[r²SCAN] Nb3Rh (Fm-3m): intensity reflection coefficient at 450 nm = 68 %, intensity reflection coefficient at 550 nm = 73 %, intensity reflection coefficient at 633 nm = 73 %, intensity reflection coefficient at 650 nm = 73 %
[r²SCAN] Ca3PdIn3Si2 (calcium palladium indium silicide) (P-62m): intensity reflection coefficient at 450 nm = 53 %, intensity reflection coefficient at 550 nm = 58 %, intensity reflection coefficient at 633 nm = 55 %, intensity reflection coefficient at 650 nm = 53 %
[r²SCAN] Zn-Ga-Al compound Zn2Ga6Al (R3): intensity reflection coefficient at 450 nm = 86 %, intensity reflection coefficient at 550 nm = 85 %, intensity reflection coefficient at 633 nm = 86 %, intensity reflection coefficient at 650 nm = 86 %
[r²SCAN] C14 Laves phase NbFe2 (P6_3/mmc): intensity reflection coefficient at 450 nm = 57 %, intensity reflection coefficient at 550 nm = 61 %, intensity reflection coefficient at 633 nm = 61 %, intensity reflection coefficient at 650 nm = 61 %
[r²SCAN+U+rVV10] RbCuBr3 (I4/mmm): intensity reflection coefficient at 450 nm = 7 %, intensity reflection coefficient at 550 nm = 21 %, intensity reflection coefficient at 633 nm = 17 %, intensity reflection coefficient at 650 nm = 16 %
[r²SCAN] CaMg8Cu4 (I4/mmm): intensity reflection coefficient at 450 nm = 68 %, intensity reflection coefficient at 550 nm = 75 %, intensity reflection coefficient at 633 nm = 79 %, intensity reflection coefficient at 650 nm = 80 %
[r²SCAN] Ni-Cu-In compound NiCuIn3 (Imma): intensity reflection coefficient at 450 nm = 58 %, intensity reflection coefficient at 550 nm = 58 %, intensity reflection coefficient at 633 nm = 63 %, intensity reflection coefficient at 650 nm = 64 %
[r²SCAN] ScRh2B3 (scandium rhodium boride) (Cmcm): intensity reflection coefficient at 450 nm = 45 %, intensity reflection coefficient at 550 nm = 49 %, intensity reflection coefficient at 633 nm = 52 %, intensity reflection coefficient at 650 nm = 52 %
[r²SCAN] Ba-Ni-Sn compound BaNiSn (Pnma): intensity reflection coefficient at 450 nm = 36 %, intensity reflection coefficient at 550 nm = 40 %, intensity reflection coefficient at 633 nm = 42 %, intensity reflection coefficient at 650 nm = 42 %
[r²SCAN+rVV10] Ba-Pd-Al compound Ba2Pd2Al (R-3m): intensity reflection coefficient at 450 nm = 43 %, intensity reflection coefficient at 550 nm = 40 %, intensity reflection coefficient at 633 nm = 50 %, intensity reflection coefficient at 650 nm = 53 %
[r²SCAN] Y2Pd3GaSi4 (P-4m2): intensity reflection coefficient at 450 nm = 47 %, intensity reflection coefficient at 550 nm = 48 %, intensity reflection coefficient at 633 nm = 49 %, intensity reflection coefficient at 650 nm = 50 %
[r²SCAN+rVV10] AgBiTe2 (silver bismuth telluride) (R-3m): intensity reflection coefficient at 450 nm = 77 %, intensity reflection coefficient at 550 nm = 75 %, intensity reflection coefficient at 633 nm = 73 %, intensity reflection coefficient at 650 nm = 73 %
[r²SCAN] Pa2ZnSi3 (P-6m2): intensity reflection coefficient at 450 nm = 50 %, intensity reflection coefficient at 550 nm = 47 %, intensity reflection coefficient at 633 nm = 47 %, intensity reflection coefficient at 650 nm = 47 %
[r²SCAN] Co-Pt compound Co2Pt (Cmcm): intensity reflection coefficient at 450 nm = 65 %, intensity reflection coefficient at 550 nm = 67 %, intensity reflection coefficient at 633 nm = 68 %, intensity reflection coefficient at 650 nm = 68 %
[r²SCAN] SrLaRh4 (F-43m): intensity reflection coefficient at 450 nm = 48 %, intensity reflection coefficient at 550 nm = 57 %, intensity reflection coefficient at 633 nm = 69 %, intensity reflection coefficient at 650 nm = 69 %
[r²SCAN] AgAuTe (F-43m): intensity reflection coefficient at 450 nm = 40 %, intensity reflection coefficient at 550 nm = 36 %, intensity reflection coefficient at 633 nm = 34 %, intensity reflection coefficient at 650 nm = 34 %
[r²SCAN+rVV10] ZrPoS (P3m1): intensity reflection coefficient at 450 nm = 33 %, intensity reflection coefficient at 550 nm = 31 %, intensity reflection coefficient at 633 nm = 38 %, intensity reflection coefficient at 650 nm = 40 %
[r²SCAN] Y-Au-Al compound Y2AuAl (Amm2): intensity reflection coefficient at 450 nm = 39 %, intensity reflection coefficient at 550 nm = 56 %, intensity reflection coefficient at 633 nm = 58 %, intensity reflection coefficient at 650 nm = 58 %
[r²SCAN] Y-Mg-Sn compound Y2MgSn9 (P4/mmm): intensity reflection coefficient at 450 nm = 75 %, intensity reflection coefficient at 550 nm = 78 %, intensity reflection coefficient at 633 nm = 81 %, intensity reflection coefficient at 650 nm = 81 %
[r²SCAN] B2 ZrCo (Pm-3m): intensity reflection coefficient at 450 nm = 51 %, intensity reflection coefficient at 550 nm = 45 %, intensity reflection coefficient at 633 nm = 45 %, intensity reflection coefficient at 650 nm = 44 %
[r²SCAN] Sc-Pt compound Sc5Pt3 (P6_3/mcm): intensity reflection coefficient at 450 nm = 44 %, intensity reflection coefficient at 550 nm = 53 %, intensity reflection coefficient at 633 nm = 61 %, intensity reflection coefficient at 650 nm = 61 %
[r²SCAN] Ti-Cu-Ga compound TiCuGa (Cmcm): intensity reflection coefficient at 450 nm = 53 %, intensity reflection coefficient at 550 nm = 54 %, intensity reflection coefficient at 633 nm = 55 %, intensity reflection coefficient at 650 nm = 54 %
[r²SCAN] Mn2Ni (I41/amd): intensity reflection coefficient at 450 nm = 57 %, intensity reflection coefficient at 550 nm = 57 %, intensity reflection coefficient at 633 nm = 59 %, intensity reflection coefficient at 650 nm = 59 %
[r²SCAN] V-Pd-Pt compound V2PdPt (Cmmm): intensity reflection coefficient at 450 nm = 61 %, intensity reflection coefficient at 550 nm = 59 %, intensity reflection coefficient at 633 nm = 59 %, intensity reflection coefficient at 650 nm = 57 %
[r²SCAN] AuSb (gold antimonide) (Cm): intensity reflection coefficient at 450 nm = 83 %, intensity reflection coefficient at 550 nm = 83 %, intensity reflection coefficient at 633 nm = 82 %, intensity reflection coefficient at 650 nm = 82 %
[r²SCAN] HoCd2 (P6/mmm): intensity reflection coefficient at 450 nm = 43 %, intensity reflection coefficient at 550 nm = 47 %, intensity reflection coefficient at 633 nm = 59 %, intensity reflection coefficient at 650 nm = 60 %
[r²SCAN] Sc3MgC (Pm-3m): intensity reflection coefficient at 450 nm = 50 %, intensity reflection coefficient at 550 nm = 53 %, intensity reflection coefficient at 633 nm = 49 %, intensity reflection coefficient at 650 nm = 49 %
[r²SCAN] Ra2EuWO6 (radium europium tungsten oxide) (Fm-3m): intensity reflection coefficient at 450 nm = 13 %, intensity reflection coefficient at 550 nm = 11 %, intensity reflection coefficient at 633 nm = 9 %, intensity reflection coefficient at 650 nm = 8 %
[r²SCAN] Ru5IrGa6 (Immm): intensity reflection coefficient at 450 nm = 44 %, intensity reflection coefficient at 550 nm = 34 %, intensity reflection coefficient at 633 nm = 25 %, intensity reflection coefficient at 650 nm = 27 %
[r²SCAN] Rh2CrAl (P4/mmm): intensity reflection coefficient at 450 nm = 49 %, intensity reflection coefficient at 550 nm = 54 %, intensity reflection coefficient at 633 nm = 52 %, intensity reflection coefficient at 650 nm = 52 %
[r²SCAN] Y-Rh-Sn compound Y3Rh2Sn3 (Cmcm): intensity reflection coefficient at 450 nm = 44 %, intensity reflection coefficient at 550 nm = 46 %, intensity reflection coefficient at 633 nm = 42 %, intensity reflection coefficient at 650 nm = 43 %
[r²SCAN] Ag-Zn compound Ag5Zn (P4/mmm): intensity reflection coefficient at 450 nm = 89 %, intensity reflection coefficient at 550 nm = 94 %, intensity reflection coefficient at 633 nm = 94 %, intensity reflection coefficient at 650 nm = 94 %